Q: What does r2SCAN+U give for 2H-CsNiF3 (absolute temperature 300 K)?
A: The cubic-to-harmonic force ratio in percent at classical thermal displacements is 26, the % of heat-carrying phonon scattering from 4ph processes is 25 and the percentage contribution of tunneling to thermal conductivity is 4.

Task: estimate the r2SCAN shifted to the HSE06 gap result for LaSiF7 [P21/c].
Answer: long-wavelength refractive index 1.42, high-frequency dielectric constant 2.03, refractive index at 589 nm 1.43, long-wavelength refractive-index anisotropy 0.016, refractive-index anisotropy at 589 nm 0.016 and Abbe number (νd) 130

Task: estimate the r2SCAN result for the (0001) surface of Zr9C6As4 [R-3m].
Answer: specific surface energy 1.43 J/m^2

Q: What does PBE0 give for Sr6SSe3Te2 [C2/m] (at the lattice parameters of Ba6SSe3Te2)?
A: The computed Eg is 3.53 eV.

Task: estimate the AM05 result for CaSiF6 [Fm-3m].
Answer: computed Eg 7.64 eV

Q: What does r2SCAN give for LaNiRhGaAs [P4/nmm]?
A: The reflectivity (450 nm) is 44 %, the reflectivity (550 nm) is 50 %, the reflectivity (633 nm) is 51 % and the reflectivity (650 nm) is 52 %.

Task: estimate the r2SCAN result for Ir4SiP [P4/mmm].
Answer: formation energy from the elements -0.53 eV atom⁻¹

Q: What does r2SCAN+rVV10 give for Pb(111)/HfS2 monolayer?
A: The rigid work of separation is 0.482 J/m^2, the sheet-to-surface distance is 3.12 Å, the contact work function is 3.84 eV and the VL shift on addition of the two-dimensional layer is 1.24 eV.

Task: estimate the PBEsol+DMFT result for HfRu2Cu [P4/mmm] (at a pressure of 12 GPa).
Answer: maximum PM-phase persistent d-shell moment 0.206 μ_B, largest equal-time local magnetic moment of any d shell 1.505 μ_B and mass enhancement m*/m 1.209

Q: What does r2SCAN and r2SCAN+rVV10 give for Zn2Sn2As3P [C2]?
A: The highest LO frequency of the IR-active modes is 336 cm⁻¹.

Q: What does HSE06 give for Cs2KTlCl6 [Fm-3m]?
A: The computed direct gap Eg^dir is 3.80 eV, the bandgap calculated with spin–orbit coupling (SOC) is 3.74 eV and the computed SOC-corrected minimum direct gap is 3.79 eV.

Q: What does r2SCAN+rVV10 give for HgCd2SeS2 [Cmc21] (absolute temperature 300 K)?
A: The 50% thermal conductivity accumulation frequency at 100 nm grain size is 49 cm⁻¹ and the 90% thermal conductivity accumulation frequency at 100 nm grain size is 99 cm⁻¹.

Q: What does r2SCAN give for Mg6Cu7 [R-3m] (remark: metallic, and in good metals electrons carry most of the heat)?
A: The Pugh's ratio B/G is 2.60, the longitudinal elastic wave velocity (vl) is 5.05 km/s, the shear wave velocity is 2.55 km/s, the average speed of sound is 2.86 km/s, the TD is 344 K and the κ_min is 0.92 W/(m K).

Q: What does r2SCAN give for Hf3Ga on amorphous Al2O3 (remark: a learned potential made the glass; this method failed a lab check: effective work function on HfO₂)?
A: The effective work function of the metal on the dielectric is 3.73 eV.

Q: What does r2SCAN give for Ba2CdBi2 [Cmc21]?
A: The direction-averaged hole mass mh (harmonic mean) is 0.161 mₑ.

Q: What does r2SCAN give for MgZnGeO4 [P4122]?
A: The high-frequency dielectric constant is 3.55, the ionic dielectric constant is 5.78, the refractive index is 1.88, the birefringence is 0.001, the reflectance R (hν < Eg) is 0.094 and the αe is 7.87 Å³ per formula unit.

Q: What does r2SCAN give for SmAgAs2(100) [P4/nmm] (SmAgAs2-terminated, with SmAgAs2 beneath)?
A: The E_vac − EF is 4.01 eV.

Q: What does r2SCAN+rVV10 give for ordered MgTe0.75Se0.25 [R32]?
A: The net spin moment is 0.00 μB per atom.

Task: estimate the r2SCAN+rVV10 with HSE06 band edges result for Fd-3m MgRh2O4(100) on Fm-3m MgS(100).
Answer: valence band offset (MgRh2O4 relative to MgS) 0.161 eV and conduction band offset (MgRh2O4 relative to MgS) -0.556 eV

Task: estimate the r2SCAN+rVV10 result for Ca2CdSe3 [P3m1].
Answer: shear modulus μ 6 GPa and E-modulus 17 GPa

Q: What does r2SCAN give for Ti3PdPt2ZnIn2 [Amm2]?
A: The mean atomic volume is 16.6 Å3/atom.

Q: What does r2SCAN give for FeAgGa [P4/nmm]?
A: The EFG Vzz (Fe) is 2.32 ×10²¹ V/m², the ηQ(Fe) is 0.00, the EFG Vzz (Ag) is -1.11 ×10²¹ V/m², the ηQ(Ag) is 0.00, the EFG Vzz (Ga) is -0.95 ×10²¹ V/m² and the ηQ(Ga) is 0.00.

Q: What does r2SCAN give for TiAl5 [Cmmm]?
A: The Ti 3d partial density of states at the Fermi level per eV per Ti atom is 1.56 and the Al 3p partial density of states at the Fermi level per eV per Al atom is 0.30.

Task: estimate the r2SCAN with HSE06 band edges result for the Ni_{Y} defect in YOF [Pnma] (growth conditions most conducive to defect formation).
Answer: formation energy at the VBM for charge state 0 1.66 eV, formation energy at the VBM for charge state -1 4.16 eV, formation energy at the VBM for charge state -2 8.63 eV and formation energy at the VBM for charge state -3 15.36 eV

Task: estimate the r2SCAN + spin-orbit coupling result for SbSe2 [C2/m] (remark: The undoped crystal's own electrons and holes change the coefficient by 10 μV/K or more up to 10¹⁹ per cm³ at 900 K, and the second set's often at heavier doping and lower temperature too. Those values hang on the gap, and on giving electrons and holes the same relaxation time. r2SCAN usually makes a gap too narrow. HSE06 gives these bands a gap of 1.14 eV).
Answer: intrinsic thermopower along the most conductive direction at 600 K -506 μV K⁻¹, intrinsic thermopower along the most conductive direction at 900 K -398 μV K⁻¹, Seebeck coefficient S of the undoped material at 600 K along the axis of second-highest conductivity 246 μV K⁻¹, Seebeck coefficient S of the undoped material at 900 K along the axis of second-highest conductivity 214 μV K⁻¹, thermoelectric power of the undoped crystal along its least conducting principal axis at 600 K 52 μV K⁻¹ and thermoelectric power of the undoped crystal along its least conducting principal axis at 900 K 59 μV K⁻¹

Q: What does r2SCAN give for YZnGa2 [Cmcm]?
A: The formation energy from the elements is -0.59 eV atom⁻¹.

Q: What does r2SCAN give for Y4NiB14 [P4/mnc]?
A: The bare conduction-electron plasma energy Ep is 2.42 eV, the unscreened plasma energy (minimum over polarisation directions) is 2.18 eV, the energy of the lowest plasmon mode is 18.88 eV, the solar absorptivity of the opaque material is 50 %, the visible light transmittance of a 10 nm film is 40 % and the hyperbolic spectral bandwidth Δ(ħω) is 0.00 eV.

Task: estimate the r2SCAN+rVV10 result for Re(0001) on RuSi(110) (caesium chloride structure).
Answer: work of separation (WoS) 4.70 J/m^2, min(W_sep, 2γ_metal) 4.70 J/m^2, equilibrium contact angle 62 deg and separation between the metal and substrate slabs 2.13 Å

Q: What does r2SCAN give for TiNbPd8 [P4/m] (at a pressure of 2 GPa)?
A: The DOS near EF (about ±0.2 eV) is 0.834 states/eV per atom.

Task: estimate the r2SCAN result for Sr2BiRuO6 [P21/c].
Answer: elastic modulus c46 7.7 GPa

Q: What does r2SCAN give for NaPF6 [Fm-3m]?
A: The formation energy from the elements is -2.95 eV atom⁻¹.

Task: estimate the r2SCAN result for BaSeO3 [P21/m] (absolute temperature 300 K).
Answer: cubic-to-harmonic force ratio in percent at classical thermal displacements 17, % of heat-carrying phonon scattering from 4ph processes 18 and percentage contribution of tunneling to thermal conductivity 9